First-principles data

With MACE-MPA-0 (machine-learned potential), we obtain for AlAu [Pnma] a cell volume V of 140.1 Å³, a number of atoms in the cell of 8 and a volume per atom of 17.51 Å³.
With DFT-LDA, we obtain for MoSeTe₃Ti [P3m1] a unit cell volume of 138.1 Å³, a number of atoms in the cell of 6 and a volume per atom of 23.01 Å³.
With HSE06 hybrid DFT, we obtain for NbS₄Y [I4₁/a] a cell volume (24 atoms) of 544.7 Å³.
With HISS, we obtain for CoFeNi₅Pt [Immm] (remark: doubtful: the cell isn't fully relaxed) a volume of the conventional unit cell (16 atoms) of 200.7 Å³.
Calculations on Sc₅Si₃ [P6₃/mcm] with r2SCAN meta-GGA yield a unit-cell volume of 314.2 Å³ and a number of formula units Z of 2.
With r2SCAN meta-GGA, we obtain for FeCo2Al3 [P4/mmm] a unit cell volume (6 atoms) of 68.20 Å³.
With MACE-MPA-0 (machine-learned potential), we obtain for NbO₂ [I4₁/a] a unit-cell volume of 586.0 Å³, a number of atoms in the cell of 48 and a volume per atom of 12.21 Å³.
With MACE-MPA-0 (machine-learned potential), we obtain for FeMn₂Pd₂Pt [P4mm] (remark: not the ground state) a unit cell volume (6 atoms) of 88.89 Å³.
With DFT (PBEsol), we obtain for LaRhSi₂ [Cmcm] a unit-cell volume (Z = 4) of 301.1 Å³.
Calculations on BaRh2B2 [I4/mmm] with r2SCAN meta-GGA yield a cell volume (Z = 2) of 174.9 Å³ and a volume per atom of 17.49 Å³.
With AM05, we obtain for Co₂GeLi [Fm-3m] a unit cell volume (Z = 4) of 168.2 Å³ and a volume per atom of 10.51 Å³.
With r2SCAN meta-GGA, we obtain for Cu₂PrSn₂ [P4/nmm] a unit cell volume (10 atoms) of 210.8 Å³ and a volume per atom of 21.08 Å³.
With r2SCAN meta-GGA, we obtain for Se₂Si [P6₃22] a volume of the unit cell of 407.6 Å³ and a number of formula units Z of 4.
Calculations on CdZnSe2 [P-4m2] with DFT (PBE) yield a unit-cell volume (4 atoms) of 105.7 Å³.
Calculations on BNi₄Si [P-6] with DFT (PBEsol) yield a unit-cell volume of 173.7 Å³ and a number of atoms in the cell of 18.
Calculations on Pt₅Sn [C2/m] with r2SCAN meta-GGA yield a conventional cell volume of 191.6 Å³ and a number of atoms in the cell of 12.